First-principles data

Calculations on HfW2N (space group P4/nmm) with r²SCAN-L yield a volume of the unit cell of 111.8 Å³ and a number of formula units Z of 2.
With optB88-vdW, we obtain for 2H-TaS2 (space group P63/mmc) a volume of the unit cell (6 atoms) of 118.1 Å³.